Calculated properties

Sr$_{3}$UO$_{6}$ (P2$_{1}$/c, no. 14)
functional: r2SCAN+U
mass density: 6.13 g cm⁻³
energy relative to competing phases: 6 meV atom⁻¹

CaTi$_{2}$SnO$_{6}$ (Cmc2$_{1}$, no. 36)
functional: DFT (r2SCAN)
mass density: 4.74 g cm⁻³
cohesive energy: 6.10 eV atom⁻¹